r²SCAN with HSE06 band edges predicts that Mg on Cu's site in CuAl3P2Se2 (P-4m2) has an E(+1/0) - E_VBM of 1.83 eV and an E_CBM - E(+1/0) of 0.08 eV.
r²SCAN gives ZrNb3 (Immm) a mean atomic volume of 19.1 Å3/atom.
r²SCAN gives a neutral C vacancy in Ti6C5 (C2/m) (site 4h at 0 0.17 0.5, C-rich) a formation energy E_f of 1.88 eV.
r²SCAN+U predicts that Co3(C2O4)(SeO3)2 (C2/m) has a NN C–O separation of 1.25 Å, a NN Se–O separation of 1.70 Å and a NN Co–O separation of 2.05 Å.
r²SCAN predicts that Sc4Mg5In (C2/m) has a μ_0M_s of 0.015 T and a DOS spin polarization at EF of 8 %.
r²SCAN with HSE06 band edges gives an Au contact to CdZnTe2(110) (remark: this method failed a lab check: a barrier's change between two contacts on one III–V crystal; this method failed a lab check: a barrier's change between two nitrides or other such compounds on Si or Ge) an electron Schottky barrier of 0.69 eV and a hole Schottky barrier of 0.78 eV.
r²SCAN gives Y5Co5Ga (Cmcm) a DOS(EF) of 0.61 per eV per atom.
r²SCAN gives Mn3Rh4Sb (I4/mmm) (remark: metallic, and in good metals electrons carry most of the heat) a Pugh's ratio B/G of 2.05, a longitudinal speed of sound of 5.57 km/s, a speed of sound (transverse waves) of 3.03 km/s, a Debye sound velocity vD of 3.38 km/s, a Debye temperature of 411 K and a minimal lattice thermal conductivity (k_min) of 1.1 W/(m·K).
r²SCAN gives Mo3OsPt2 (Pmma) a magnetization M of 0.00 μB/atom.
r²SCAN gives Cu6ZnSn (P4/mmm) a ΔHf of 0.21 eV per atom.
r²SCAN predicts that ZrNbAu2Ge4 (P4mm) has a mean imaginary part of the interband dielectric function from 800 to 2500 nm of 37.
HSE06+D3 gives a sheet of In3Ga3S2Te4 (Cm) (3-layer) a theoretical band gap Eg of 1.74 eV.
r²SCAN+rVV10 predicts that Zn4Se3Te (Pmm2) has a cell parameter a of 4.114 Å, a unit cell dimension b of 8.214 Å, a length of lattice vector c of 5.607 Å, a calculated density of 5.486 g/cm^3, an average nearest-neighbour interatomic distance of 2.529 Å and an avg. distance from Se to its 4 NNs of 2.513 Å.
PET-OMat-S (machine-learned potential) predicts that In4P3As (P3m1) has a lowest Γ-point phonon frequency excluding acoustic modes (imaginary reported as negative) of 38.85 1/cm, an average lattice thermal conductivity at 300 K of 31.51 W/(m·K), a lattice contribution to the thermal conductivity normal to the c axis at 300 K of 33.32 W/(m·K), a κL,c(300 K) of 27.88 W/(m·K) and an average lattice thermal conductivity of the isotopically pure crystal at 300 K of 31.60 W/(m·K).
GGA-PBEsol predicts that CsCuIrCl6 (P312) has a ΔHf of -0.89 eV per atom.
r²SCAN+U gives Ba2CaCu2MoO8 (P4/mmm) a magnetization M of 0.00 μB/atom.